DFT results

According to DFT (PBE), ScTaAlGaSi2 [C2] has a unit cell volume of 199.6 Å³ and a number of atoms in the cell of 12.
At the DFT (r2SCAN) level, Al3InN4 [Pm-3m] shows a unit cell volume of 76.71 Å³ and a number of formula units Z of 1.
According to DFT (PBEsol), BiTe [Fm-3m] has a unit cell volume (Z = 4) of 260.3 Å³.
At the DFT (r2SCAN) level, La24HfTi11O60 [Pm] shows a unit cell volume of 1495 Å³, a number of atoms in the cell of 96 and a volume per atom of 15.57 Å³.
According to DFT (r2SCAN), WOs7 [P-6m2] has a unit cell volume of 113.8 Å³ and a number of atoms in the cell of 8.
At the hybrid DFT (HSE06) level, hexagonal yttrium indate [P63cm] shows a unit cell volume (30 atoms) of 417.9 Å³.
At the PBE0 level, gadolinium(III) arsenate [I41/amd] shows a unit cell volume of 326.2 Å³, a number of atoms in the cell of 24 and a volume per atom of 13.59 Å³.
According to DFT (r2SCAN), dimagnesium silicate [P-3m1] has a unit cell volume (Z = 2) of 145.9 Å³.
At the PET-OMat-S (machine-learned potential) level, BaCa4Te3Se2 [Cm] shows a unit cell volume of 648.7 Å³ and a number of formula units Z of 2.
At the DFT (LDA) level, CsTlZn2P2 [P-3m1] shows a unit cell volume (6 atoms) of 143.3 Å³.
According to DFT (r2SCAN), SrHf(PO4)2 [C2/m] has a unit cell volume (24 atoms) of 332.6 Å³.
According to DFT (PBEsol), MgPb2SnSe2S2 [P2/m] has a unit cell volume of 196.9 Å³ and a number of formula units Z of 1.